Simulation summary

Formula  Space group  Functional  Result
Ba2Ir2RhAuB4  C222  rev-vdW-DF2  unit-cell volume (Z = 2) 350.4 Å³; volume per atom 17.52 Å³
MoFe  R-3m  r2SCAN  unit cell volume (hexagonal axes, Z = 39) 1051 Å³